First-principles data

AsSeI [P2$_1$/c] was studied in vdW-DF2, where its energy of formation equals -0.2 eV/atom.